- SrCu4Zn4 (space group I4/m): r2SCAN meta-GGA abs(C_Q) for Cu 13.1 MHz, maximum copper nuclear quadrupole resonance (NQR) frequency 6.65 MHz, Zn-site V_zz 8.32 ×10²¹ V/m², EFG asymmetry parameter η at the Zn site 0.08, abs(C_Q) for Zn 24.5 MHz, maximum zinc nuclear quadrupole resonance (NQR) frequency 7.35 MHz
- TbAsO4 (space group I41/amd): r2SCAN meta-GGA abs(C_Q) for O 7.86 MHz, maximum oxygen nuclear quadrupole resonance (NQR) frequency 2.36 MHz
- Sc5MgIn3 (space group P63/mcm): r2SCAN meta-GGA abs(C_Q) for In 118 MHz, maximum indium nuclear quadrupole resonance (NQR) frequency 19.3 MHz
- SbAsSe3 (space group Pnma): r2SCAN+rVV10 abs(C_Q) for As 13.3 MHz, maximum arsenic nuclear quadrupole resonance (NQR) frequency 6.63 MHz
- YNiZnGa2 (space group I-4m2): r2SCAN meta-GGA abs(C_Q) for Ga 12.8 MHz, maximum gallium nuclear quadrupole resonance (NQR) frequency 7.30 MHz
- LaNbGa (space group P4/nmm): r2SCAN meta-GGA abs(C_Q) for Nb 15.4 MHz, maximum niobium nuclear quadrupole resonance (NQR) frequency 2.57 MHz, Ga-site V_zz -1.59 ×10²¹ V/m², EFG asymmetry parameter η at the Ga site 0.00, abs(C_Q) for Ga 6.59 MHz, maximum gallium nuclear quadrupole resonance (NQR) frequency 3.30 MHz
- NaSr2CrF8 (space group P21/c): r2SCAN+U abs(C_Q) for Cr 4.51 MHz, maximum chromium nuclear quadrupole resonance (NQR) frequency 2.55 MHz
- BaCu(SO4)2 (space group P-1): r2SCAN+U abs(C_Q) for Cu 127 MHz, maximum copper nuclear quadrupole resonance (NQR) frequency 63.8 MHz, S-site V_zz -1.23 ×10²¹ V/m², EFG asymmetry parameter η at the S site 0.60, abs(C_Q) for S 2.07 MHz, maximum sulfur nuclear quadrupole resonance (NQR) frequency 1.09 MHz
- RbEuBr3 (space group I4/mcm): r2SCAN+rVV10 abs(C_Q) for Eu 35.5 MHz, maximum europium nuclear quadrupole resonance (NQR) frequency 10.6 MHz
- KCu2MoCl8 (space group P-1): r2SCAN+U+rVV10 abs(C_Q) for Cu 42.2 MHz, maximum copper nuclear quadrupole resonance (NQR) frequency 21.3 MHz, Mo-site V_zz 9.51 ×10²¹ V/m², EFG asymmetry parameter η at the Mo site 0.98, abs(C_Q) for Mo 5.06 MHz, maximum molybdenum nuclear quadrupole resonance (NQR) frequency 1.34 MHz
- KCrTeO6 (space group P312): r2SCAN meta-GGA abs(C_Q) for Cr 42.1 MHz, maximum chromium nuclear quadrupole resonance (NQR) frequency 21.0 MHz, Te-site V_zz 2.22 ×10²¹ V/m², EFG asymmetry parameter η at the Te site 0.09, O-site V_zz 7.91 ×10²¹ V/m², EFG asymmetry parameter η at the O site 0.59
- Cs3BiSc2Te6 (space group C2/m): r2SCAN+rVV10 abs(C_Q) for Sc 1.59 MHz, maximum scandium nuclear quadrupole resonance (NQR) frequency 0.337 MHz
- Cu2NiO3 (space group Pmmn): r2SCAN+U abs(C_Q) for Ni 15.7 MHz, maximum nickel nuclear quadrupole resonance (NQR) frequency 7.89 MHz
- Hf2MnAl3 (space group P63/mmc): r2SCAN meta-GGA abs(C_Q) for Mn 7.14 MHz, maximum manganese nuclear quadrupole resonance (NQR) frequency 1.90 MHz, Al-site V_zz -1.34 ×10²¹ V/m², EFG asymmetry parameter η at the Al site 0.04, abs(C_Q) for Al 4.75 MHz, maximum aluminum nuclear quadrupole resonance (NQR) frequency 1.42 MHz
- InSnVBr6 (space group P312): r2SCAN+U+rVV10 abs(C_Q) for Br 165 MHz, maximum bromine nuclear quadrupole resonance (NQR) frequency 86.9 MHz
- C12H14ClNO2S (space group P-1): r2SCAN+rVV10 abs(C_Q) for S 32.9 MHz, maximum sulfur nuclear quadrupole resonance (NQR) frequency 18.8 MHz, Cl-site V_zz 34.1 ×10²¹ V/m², EFG asymmetry parameter η at the Cl site 0.11, abs(C_Q) for Cl 67.3 MHz, maximum chlorine nuclear quadrupole resonance (NQR) frequency 33.7 MHz